First-principles data

Rb2LiNbCl6 (space group No. 12) by r2SCAN+rVV10 -> cell volume V 1016 Å³, number of formula units Z 4
LuAgSeTe (space group No. 160) by PBE+D3(BJ) -> cell volume V (hexagonal axes, Z = 3) 297.3 Å³
TlAlPAs (space group No. 8) by r2SCAN -> cell volume V 399.3 Å³, number of formula units Z 4
RaPbSe2 (space group No. 166) by optB88-vdW -> cell volume V (hexagonal axes, Z = 3) 413.6 Å³, volume per atom 34.47 Å³
B2 AuZn by LDA -> cell volume V (Z = 1) 29.82 Å³
MgCd3Zr4Zn4 (space group No. 107) by HSEsol -> cell volume V 456.2 Å³, number of formula units Z 2
NbWB2 (space group No. 38) by AM05 -> cell volume V (Z = 2) 85.21 Å³
Cu3Pt (space group No. 225) by PBE -> cell volume V 208.6 Å³, number of atoms in the cell 16